[r²SCAN] Ga2Ag2TeS3 (C2): phonon contribution to the Helmholtz free energy (T = 50 K) = 30 meV per atom, phonon contribution to the Helmholtz free energy (T = 100 K) = 24 meV per atom, phonon contribution to the Helmholtz free energy (T = 200 K) = 1 meV per atom, phonon contribution to the Helmholtz free energy (T = 298 K) = -33 meV per atom, phonon contribution to the Helmholtz free energy (T = 600 K) = -178 meV per atom, phonon contribution to the Helmholtz free energy (T = 1000 K) = -431 meV per atom